Calculated properties

crystal  space group  system  method  remark  result
Cu3Au-type TiIr3  -  (001) plane strained biaxially by +2%  LDA  -  N(E) within ~0.2 eV of E_F 0.652 states/eV per atom; Fermi velocity averaged over the Fermi surface 5.100 10⁵ m/s; energy relative to the unstrained structure 16.18 meV per atom; avg. in-plane stress (+ = tension) 9.379 GPa
AuZn  I4_1/amd, No. 141  -  HISS  -  N(E) within ~0.2 eV of E_F 0.147 states/eV per atom
Ba4Ni  Fdd2, No. 43  (001) plane strained biaxially by -1%  PBEsol  -  N(E) within ~0.2 eV of E_F 0.876 states/eV per atom; energy relative to the unstrained structure 0.848 meV per atom; avg. in-plane stress (+ = tension) -0.248 GPa
TaAl  Pm-3m, No. 221  -  HSE06  -  N(E) within ~0.2 eV of E_F 0.812 states/eV per atom
Sc4O  Pm-3m  -  HSE06  doubtful  N(E) within ~0.2 eV of E_F 1.325 states/eV per atom
W2IrNi  Pmmm  -  HSE06  -  N(E) within ~0.2 eV of E_F 0.426 states/eV per atom; Fermi velocity averaged over the Fermi surface 5.647 10⁵ m/s
Cr3Al  Pm-3n, No. 223  at the lattice parameters of Cr3Si  SCAN  -  N(E) within ~0.2 eV of E_F 0.648 states/eV per atom; maximum atom-resolved spin moment 0.000 μB
RuIr2  P-3m1  -  PBEsol  -  N(E) within ~0.2 eV of E_F 0.891 states/eV per atom; Fermi velocity averaged over the Fermi surface 6.530 10⁵ m/s; direction-averaged Drude plasma frequency 9.684 eV; ab-plane unscreened plasma frequency 10.08 eV; c-axis Drude plasma frequency 8.834 eV; directionally averaged resistivity–mean free path product 4.044 10⁻¹⁶ Ω m²
Ta2Ru3Al  P4/mmm, No. 123  -  optB88-vdW  -  N(E) within ~0.2 eV of E_F 0.810 states/eV per atom
Ca2Rh3Mg  R-3m, No. 166  -  PBEsol+SOC  -  N(E) within ~0.2 eV of E_F 0.819 states/eV per atom
La2TeS  R3m  on the lattice of Y2TeS  WC  -  N(E) within ~0.2 eV of E_F 0.193 states/eV per atom; Fermi velocity averaged over the Fermi surface 3.617 10⁵ m/s
TiCoGe  P-62m, No. 189  P = 2.5 GPa  MS1  -  N(E) within ~0.2 eV of E_F 0.511 states/eV per atom; spin polarisation in the vicinity of the Fermi level -3.27 %; maximum atom-resolved spin moment 0.939 μB
Fe2S3  P2_1/m, No. 11  -  BLYP  -  N(E) within ~0.2 eV of E_F 0.671 states/eV per atom; spin polarisation in the vicinity of the Fermi level -10.97 %
Ir2RhAl3  Cmmm, No. 65  (001) plane strained biaxially by +1%  HSE06  -  N(E) within ~0.2 eV of E_F 0.172 states/eV per atom; energy relative to the unstrained structure 3.746 meV per atom; avg. in-plane stress (+ = tension) 4.433 GPa
Cs4PtO4  I4/m, No. 87  -  r2SCAN  -  N(E) within ~0.2 eV of E_F 1.005 states/eV per atom
IrNiPd4  Amm2  -  PBEsol  -  N(E) within ~0.2 eV of E_F 1.877 states/eV per atom; spin polarisation in the vicinity of the Fermi level -33.85 %; maximum atom-resolved spin moment 0.881 μB
SnAs  P63/mmc  -  HSE06  -  N(E) within ~0.2 eV of E_F 0.203 states/eV per atom
SrCdSi  P6_3/mmc, No. 194  -  r2SCAN  -  N(E) within ~0.2 eV of E_F 0.161 states/eV per atom
W4Pd  Fmmm  -  SCAN  -  N(E) within ~0.2 eV of E_F 0.531 states/eV per atom
YNiGa  P-6m2, No. 187  -  optPBE-vdW  -  N(E) within ~0.2 eV of E_F 0.780 states/eV per atom; Fermi velocity averaged over the Fermi surface 4.361 10⁵ m/s
Ga4NP2Sb  Pmm2, No. 25  -  PBEsol  -  N(E) within ~0.2 eV of E_F 0.176 states/eV per atom
Ca3ZnO  Pm-3m, No. 221  (110) plane strained biaxially by -2%  HSE06  -  N(E) within ~0.2 eV of E_F 0.443 states/eV per atom; energy relative to the unstrained structure 5.156 meV per atom; avg. in-plane stress (+ = tension) -2.030 GPa
BaYB2O6  R-3, No. 148  at the lattice parameters of BaScB2O6  PBEsol+SOC  -  N(E) within ~0.2 eV of E_F 0.786 states/eV per atom
Zr3NiN  Cmcm, No. 63  -  PBEsol  -  N(E) within ~0.2 eV of E_F 0.519 states/eV per atom
HfPd2Sn  Fm-3m, No. 225  at the lattice parameters of LiPd2Sn  PBEsol  -  N(E) within ~0.2 eV of E_F 0.370 states/eV per atom; Fermi velocity averaged over the Fermi surface 5.322 10⁵ m/s
Hf6RhPb2  P-62m, No. 189  +2% uniaxial deformation along [0001]  r2SCAN  -  N(E) within ~0.2 eV of E_F 0.758 states/eV per atom; uniaxial stress (tension positive) 1.615 GPa
Pd6AuAg  P4/mmm, No. 123  -  r2SCAN  doubtful  N(E) within ~0.2 eV of E_F 0.990 states/eV per atom
Ba2SrTlO  P4/mmm  -  r2SCAN  -  N(E) within ~0.2 eV of E_F 0.645 states/eV per atom; Hill-averaged shear modulus G_H 21.10 GPa; Hill Young's modulus E_H 52.91 GPa; elastic stiffness coefficient c11 58.38 GPa; elastic stiffness coefficient c12 14.06 GPa; elastic stiffness coefficient c13 29.57 GPa
NiAgIn4  P4/mmm, No. 123  -  HSE06  -  N(E) within ~0.2 eV of E_F 0.281 states/eV per atom
PrIrSi  P4/nmm, No. 129  -  PBEsol  -  N(E) within ~0.2 eV of E_F 1.888 states/eV per atom; spin polarisation in the vicinity of the Fermi level 88.40 %; maximum atom-resolved spin moment 1.964 μB
Mo2InC  R3m, No. 160  -  optB88-vdW  -  N(E) within ~0.2 eV of E_F 0.590 states/eV per atom; Fermi velocity averaged over the Fermi surface 4.361 10⁵ m/s
Y2AgC  R-3m  -  PBEsol  -  N(E) within ~0.2 eV of E_F 0.904 states/eV per atom; Fermi velocity averaged over the Fermi surface 2.948 10⁵ m/s; Hill-averaged shear modulus G_H 35.39 GPa; Hill Young's modulus E_H 92.39 GPa; elastic stiffness coefficient c11 134.3 GPa; elastic stiffness coefficient c12 46.67 GPa